Simulation summary

Q: What does r2SCAN+rVV10 give for YCoSi [P4/nmm, no. 129]?
A: The volume of the conventional unit cell (6 atoms) is 103.0 Å³.

Q: What does DFT-PBEsol give for Sr₃CaSO₃ [Pm3̄m, no. 221]?
A: The volume of the conventional unit cell is 153.0 Å³ and the number of formula units Z is 1.

Q: What does DFT-r2SCAN give for Ca₂CeSi₅ [Amm2, no. 38]?
A: The volume of the conventional unit cell (16 atoms) is 353.0 Å³.

Task: estimate the DFT-r2SCAN result for LaNi4Ga [Cmmm].
Answer: volume of the conventional unit cell (Z = 2) 174.7 Å³